| formula | space group | method | result | lab value |
|---|---|---|---|---|
| Cu<sub>3</sub>MgNi<sub>4</sub>O<sub>12</sub> | #204 | r2SCAN+U | energy above hull 128 meV/atom; states at Fermi level 0.18 per eV per atom; unenhanced Sommerfeld coefficient 8.4 mJ/(mol K²); density 5.91 g/cm³ | - |
| Sr<sub>3</sub>VO<sub>5</sub> | #130 | PET-OMat, harmonic, at constant volume, on a structure that the potential relaxed and DFT didn't | harmonic heat capacity at 298 K by a learned potential 189.9 J/(mol K) | - |
| AgGaSe2 | P-4m2 | r2SCAN+rVV10 | isochoric heat capacity (50 K) 40.8 J/(mol K); isochoric heat capacity (100 K) 70.4 J/(mol K); isochoric heat capacity (200 K) 90.0 J/(mol K); isochoric heat capacity (298 K) 95.2 J/(mol K); isochoric heat capacity (600 K) 98.4 J/(mol K); isochoric heat capacity (1000 K) 99.2 J/(mol K) | - |
| YReB4 | Pbam | r2SCAN | energy above hull 0.0 meV/atom; cohesive energy 6.71 eV/atom; states at Fermi level 0.26 per eV per atom; unenhanced Sommerfeld coefficient 3.66 mJ/(mol K²); density 8.51 g/cm³; formation energy with spin-orbit coupling -0.629 eV/atom | - |
| Ca<sub>3</sub>Mg<sub>2</sub>Rh | #15 | r2SCAN | energy above hull 86 meV/atom; cohesive energy 2.70 eV/atom; states at Fermi level 0.62 per eV per atom; unenhanced Sommerfeld coefficient 8.82 mJ/(mol K²); density 2.76 g/cm³ | - |
| TiNi<sub>2</sub>Al | #225 | PBEsol+DMFT | electronic heat capacity coefficient γ 10.232 mJ/(mol K²) | Sommerfeld coefficient = 13.368 mJ/(mol K²) (Heusler) |
| Y<sub>2</sub>MgCo<sub>2</sub> | #15 | r2SCAN | energy above hull 82 meV/atom; cohesive energy 3.92 eV/atom; states at Fermi level 0.38 per eV per atom; unenhanced Sommerfeld coefficient 4.45 mJ/(mol K²); density 5.15 g/cm³ | - |
| Ni<sub>6</sub>ZnGa | #123 | r2SCAN | energy above hull 13 meV/atom; cohesive energy 4.22 eV/atom; states at Fermi level 0.60 per eV per atom; unenhanced Sommerfeld coefficient 11.28 mJ/(mol K²); density 9.15 g/cm³ | - |